{"formula": "TaZnTl2", "sg": "P4/mmm, no. 123", "xc": "DFT (r2SCAN)", "cell volume V [Å³]": 80.26, "number of formula units Z": 1}
{"formula": "CsRbNa2SeS", "sg": "Pmm2", "xc": "hybrid DFT (HSE06)", "cell volume V [Å³]": 185.9, "number of formula units Z": 1, "volume per atom [Å³]": 30.99}
{"formula": "TlTeS", "sg": "P1, no. 1", "xc": "HSEsol", "cell volume V [Å³]": 178.1, "number of formula units Z": 2}
{"formula": "Mg2CdZn3O6", "sg": "P3m1", "xc": "DFT (LDA)", "cell volume V (12 atoms) [Å³]": 117.6}
{"formula": "ScCm7Mo6O30", "sg": "P1", "xc": "r2SCAN+U", "cell volume V [Å³]": 561.4, "number of atoms in the cell": 44}
{"formula": "Nb6MoRu", "sg": "Fmmm, no. 69", "xc": "DFT (r2SCAN)", "cell volume V (Z = 4) [Å³]": 545.3, "volume per atom [Å³]": 17.04}
{"formula": "ThBC", "sg": "P4122", "xc": "DFT (r2SCAN)", "cell volume V [Å³]": 364.6, "number of atoms in the cell": 24}
{"formula": "PbSi2Ge3", "sg": "F222, no. 22", "xc": "DFT-PBEsol", "cell volume V [Å³]": 584.0, "number of formula units Z": 4}
{"formula": "copper(II) orthovanadate", "sg": "P-1, no. 2", "xc": "CHGNet 0.3.0 (machine-learned potential)", "cell volume V (Z = 1) [Å³]": 171.8}
{"formula": "Zn4In3AlP4Te4", "sg": "R3m, no. 160", "xc": "DFT (r2SCAN)", "cell volume V (hexagonal axes) [Å³]": 1263, "number of atoms in the cell": 48, "volume per atom [Å³]": 26.32}
{"formula": "BaAuC4", "sg": "P6/mmm, no. 191", "xc": "r2SCAN+rVV10", "cell volume V (Z = 2) [Å³]": 196.4, "volume per atom [Å³]": 16.37}
{"formula": "K6Co2O7", "sg": "P21/c, no. 14", "xc": "r2SCAN+U", "cell volume V (Z = 2) [Å³]": 542.4, "volume per atom [Å³]": 18.08}